Simulation summary

| crystal | space group | system | theory | remark | result |
|---|---|---|---|---|---|
| NbPdSi | Pnma | - | DFT-r2SCAN | - | phonon energy below which half of the resistivity at 77 K lies 15 meV |
| ordered Hg$_{0.75}$Mg$_{0.25}$S | Amm2 | [001]–[010] shear strain: +2.4% | DFT-HSE06 | - | computed smallest direct gap 1.116 eV; energy relative to the unstrained cell 1.234 meV/atom; shear stress 0.651 GPa |
| Na2SiO2(OH)2·4H2O | P-1 | Al on Si's site, in the growth that favours it most | r2SCAN+rVV10 with HSE06 band edges | - | formation energy with Fermi level in mid gap 0.99 eV |
| Ge$_{2}$Sb$_{2}$Se$_{5}$ | P$\bar{3}$m1 | - | r2SCAN+rVV10 | may be too low, without LO-TO splitting | highest phonon frequency 227 cm-1 |
| Ba$_{3}$Al$_{2}$P$_{4}$ | Pnma | n-type carriers | HSE06 + SOC | - | highest power factor over relaxation time (300 K) 11 ×10¹⁰ W/(m K² s); highest power factor over relaxation time (600 K) 21 ×10¹⁰ W/(m K² s); highest power factor over relaxation time (900 K) 26 ×10¹⁰ W/(m K² s) |
| NbPt5Al4 | Pmmm | - | DFT-r2SCAN | - | states at Fermi level with spin-orbit coupling 0.42 per eV per atom; cohesive energy with spin-orbit coupling 5.55 eV/atom |
| Rh$_{2}$Ge contact to β-Ga$_{2}$O$_{3}$(100) | - | - | DFT-r2SCAN | - | interface energy 1.87 J/m² |
| chalcopyrite MgSnSb$_{2}$ | - | Sn-on-Sb antisite defect | r2SCAN+rVV10 with HSE06 band edges | - | zero phonon line (electron capture at charge 0) 0.64 eV; relaxation energy (electron capture at charge 0) 0.13 eV; mean phonon energy (electron capture at charge 0) 21 meV; lower bound on the Huang Rhys factor (electron capture at charge 0) 6.3; classical barrier to nonradiative capture (electron capture at charge 0) 0.48 eV; emission peak if radiative (electron capture at charge 0) 0.51 eV |
| CsAgBaBr$_{4}$ | P2$_{1}$/m | - | r2SCAN+rVV10 | - | field gradient Vzz (Cs) -4.11 ×10²¹ V/m²; field gradient's asymmetry (Cs) 0.24; quadrupole coupling size (Cs) 0.340 MHz; highest NQR line (Cs) 0.073 MHz; field gradient Vzz (Ag) -3.77 ×10²¹ V/m²; field gradient's asymmetry (Ag) 0.17 |
| YSe2F | Pmmm | - | r2SCAN+rVV10 | - | energy of formation -2.18 eV per atom |
| Ba$_{9}$La$_{2}$Ti$_{12}$O$_{36}$ | Cm | - | DFT-r2SCAN | - | static permittivity 90.0 |
| Cu3Au-type HfIr$_{3}$ | - | [001]–[110] shear strain: +1.5% | DFT-r2SCAN | - | lowest optical phonon at the zone centre (negative if imaginary) 128.2 cm⁻¹ |
| ZrMnFe | Cmcm | double counting: fixed, kelvin: 600 | PBEsol+DMFT at 600 K with a fixed double counting | - | magnetic ions' share of the states at the poorer edge of the gap by DMFT, taken as 0 if there is no gap or a wide band sets it 0.00 % |
| ScZnSb$_{2}$ | Cm | - | DFT-r2SCAN | - | absorption of a small sphere in water (400 to 700 nm) 14 μm²/μm³; absorption of a small sphere in water (700 to 1350 nm) 4.4 μm²/μm³ |
| Ag$_{2}$HfF$_{6}$ | P$\bar{6}$2m | substitutional S on the F site, 3g (0.66, 0, 0.5) | r2SCAN with HSE06 band edges | - | emission width at 300 K (hole capture at charge -1) 0.48 eV |
| K$_{2}$Mn(SO$_{4}$)$_{2}$·2H$_{2}$O | P$\bar{1}$ | (010) surface plane, terminated by H over O | r2SCAN+U | - | computed gap at face 4.80 eV |
| MgNiCoF$_{6}$ | P$\bar{3}$1c | absolute temperature 300 K | r2SCAN+U | - | frequency below which heat is carried (50%) 77 cm-1; frequency below which heat is carried (90%) 199 cm-1 |
| Ca$_{2}$Rh$_{3}$IrSi$_{4}$ | P$\bar{4}$m2 | - | DFT-r2SCAN | - | mean Bader basin volume (Ca) 12.6 Å³; mean Bader basin volume (Rh) 21.5 Å³; mean Bader basin volume (Ir) 23.5 Å³; mean Bader basin volume (Si) 13.3 Å³ |
| L10 silver antimony telluride | - | - | r2SCAN+rVV10 | - | resistivity times mean free path along worst axis 25.4 ×10⁻¹⁶ Ω m² |
| Sr$_{2}$Bi$_{2}$Se$_{5}$ | P$\bar{3}$m1 | - | r2SCAN+rVV10 | - | energy of formation -1.27 eV per atom |
| vanadyl arsenate (VO(AsO$_{4}$)) | P2$_{1}$/c | - | GW (G0W0 from r2SCAN) | - | computed least direct gap 4.41 eV; quasiparticle weight at valence top 0.73; quasiparticle weight at conduction bottom 0.72; computed band gap with spin-orbit coupling 4.39 eV; computed least direct gap with spin-orbit coupling 4.41 eV |
| CaFe$_{2}$B$_{6}$ | Immm | - | DFT-r2SCAN | - | plasma frequency 1.75 eV; rms Fermi velocity 2.44 ×10⁵ m/s; resistivity times mean free path 42.4 ×10⁻¹⁶ Ω m²; lowest plasma frequency 1.71 eV; highest plasma frequency 1.80 eV; resistivity times mean free path along best axis 40.9 ×10⁻¹⁶ Ω m² |
| La3Cu4As4O2 | I4/mmm | - | DFT-r2SCAN | - | interband ε2 (0.5 eV) 15; interband ε2 (0.75 eV) 20; interband ε2 (1 eV) 7.9; interband ε2 (1.25 eV) 2.1; interband ε2 (1.5 eV) 3.7; interband ε2 (2 eV) 24 |
| CrB-type ThRu | - | - | PBEsol + SOC | - | resistivity at 300 K 33.0 μΩ cm |
| TmTa$_{2}$Fe$_{9}$ | R$\bar{3}$m | - | DFT-r2SCAN | - | ratio of the second-greatest to the greatest of the three principal plasma energies 1; share of sunlight that a flat surface absorbs 40 %; transmittance of daylight through a film 10 nm thick 16.7 %; plasmonic quality −ε1/ε2 at 555 nm 0.07; reflectance at 555 nm 59 %; contrast of the reflectance between polarisations at 555 nm 1 points |
| AgCuSc$_{2}$Se$_{4}$ | I$\bar{4}$2m | - | PET-MAD-S 1.6+D3(BJ) (machine-learned potential) | - | lowest optical phonon at the zone centre (negative if imaginary) 15.83 cm⁻¹ |
| Sr4SbAsBr2 | I-4m2 | - | DFT-r2SCAN | - | volume 34.9 Å³ per atom |
| Ca2ZrTiSi2O10 | P-1 | interstitial H | r2SCAN with HSE06 band edges | further charges may be stable | transition level above valence band (+1/0) 3.78 eV; transition level below conduction band (+1/0) 1.24 eV |
| Fe$_{2}$Pd$_{8}$In | C2/m | - | DFT-r2SCAN | - | energy of formation -0.26 eV per atom |
| orthorhombic dicalcium silicide | - | - | r2SCAN + SOC | The undoped crystal's own electrons and holes change the coefficient by 10 μV/K or more up to 10¹⁸ per cm³ at 600 K and up to 10¹⁹ at 900 K, and the second set's often at heavier doping and lower temperature too. Those values, of which some even have their sign reversed, hang on the gap, and on giving electrons and holes the same relaxation time. r2SCAN usually makes a gap too narrow. HSE06 gives these bands a gap of 0.71 eV | undoped Seebeck coefficient (c, 300 K) -415 μV/K; undoped Seebeck coefficient (c, 600 K) -294 μV/K; undoped Seebeck coefficient (c, 900 K) -277 μV/K |
| Mg$_{2}$Pt$_{3}$O$_{8}$ | C2/m | substitutional Li on the Mg site, in equilibrium with the host's decomposition products | r2SCAN with HSE06 band edges | further charges may be stable | formation energy with Fermi level in mid gap 0.10 eV |
| PtSeS | C2/m | absolute temperature 600 K | r2SCAN+rVV10 | - | median speed (heat carriers along the worst direction) 0.99 km/s; median lifetime (heat carriers along the worst direction) 46 ps |